Calculated properties

Formula  Space group  Case  Method  Remark  Result  experimental value
LaRuGe  I4/mmm, No. 139  -  r²SCAN  -  mean imaginary part of the interband dielectric function from 800 to 2500 nm 19  -
Cu$_{2}$NiSiO$_{4}$  P2/m, No. 10  -0.8% axial strain in the [001] direction  r²SCAN  -  volume 10.0 Å³/atom  -
chromium monosilicide  P2$_{1}$2$_{1}$2$_{1}$, No. 19  -  GGA-PBEsol  -  formation energy from the elements -0.37 eV atom⁻¹  CrSi (P213): formation enthalpy = -53.3 kJ/mol (298 K, Knudsen effusion mass spectrometry)
HfTaNb$_{2}$C$_{2}$  P3m1, No. 156  constrained to the TiTaNb$_{2}$C$_{2}$ lattice  HSE  -  average DOS within approximately ±0.2 eV of the Fermi level 0.443 states/eV per atom  -
SrCa$_{2}$Te$_{3}$  Immm, No. 71  Sr vacancy defect ($\mathrm{Vac_{Sr}}$)  HSE  -  (2+/2-) thermodynamic transition level above the valence band edge 0.48 eV; (2+/2-) thermodynamic transition level below the conduction band edge 1.85 eV  -
barium hexatitanate  P$\bar{1}$, No. 2  -  Boltzmann equation in r2SCAN  -  off-diagonal fraction κ$_{OD}$/κ$_{L}$ at 300 K (BTE, r2SCAN) 35.97 %; κ$_{L}$,max/κ$_{L}$,min at 300 K (r2SCAN, BTE) 1.19; smallest eigenvalue of the κ$_{L}$ tensor at 300 K (r2SCAN-BTE) 2.14 W/m·K; average phonon linewidth-to-frequency ratio at 300 K from the Boltzmann transport equation with r2SCAN 3.75 %; average lattice thermal conductivity at 300 K (r2SCAN) 2.33 W/m·K  -
Pd3Au2Sn2  C2/m  -  r²SCAN  -  elastic stiffness constant C$_{11}$ 159 GPa; elastic stiffness constant C$_{12}$ 136 GPa; elastic stiffness constant C$_{13}$ 110 GPa; elastic stiffness constant C$_{22}$ 161 GPa; elastic stiffness constant C$_{23}$ 89.9 GPa; elastic stiffness constant C$_{33}$ 173 GPa  -
La$_{2}$ScAl$_{2}$  P4/mbm, No. 127  -  r²SCAN  -  interband contribution to ε$_{2}$ at 3 eV 10; interband contribution to ε$_{2}$ at 5 eV 8.6  -
Ca$_{3}$Mg$_{4}$  P6$_{3}$/m, No. 176  -  r²SCAN  -  L* 92; CIELAB a* -2; color parameter b* 7; C*$_{ab}$ 8  -
film of Pnma SrY$_{2}$O$_{4}$(001) on Fm$\bar{3}$m CaO(100)  -  -  r2SCAN+rVV10  -  work of separation 1.23 J/m²; minimum atom–atom distance between film and substrate 2.37 Å; interface dipole 0.809 eV  -
Mg$_{4}$Rh$_{7}$P$_{6}$  Im$\bar{3}$m, No. 229  -  r²SCAN  -  resistivity ρ at 300 K 63.0 μΩ·cm  -
Sr2LaCu9  C2/m  -  r²SCAN  -  average DOS within approximately ±0.4 eV of the Fermi level 0.504 states/eV per atom  -
YZnGe$_{2}$  I4/mmm, No. 139  -  r²SCAN  -  abs. cross section per particle volume (small sphere in water, 400–700 nm) 14 μm²/μm³; abs. cross section per particle volume (small sphere in water, 700–1350 nm) 5.8 μm²/μm³  -
MgGa  I41/a  -  r²SCAN  -  plasma frequency along the a axis 5.4 eV; Drude plasma energy ħω_p in the c direction 4.1 eV  -
C$_{5}$H$_{6}$CoO$_{4}$  P2/c, No. 13  -  r2SCAN+rVV10  -  maximum spin moment within an atomic sphere 2.45 μ_B; total energy of the lowest non-AM ordering minus that of the lowest AM ordering -1.6 meV per magnetic atom  -
KYIn$_{2}$Cl$_{6}$  R3, No. 146  R3 ordered phase, 40% dissimilar pairs  DFT-LDA  doubtful: it includes the strain energy of another functional's geometry  energy per atom referenced to the R3-ordered phase with 100% unlike pairs 2.720 meV/atom  -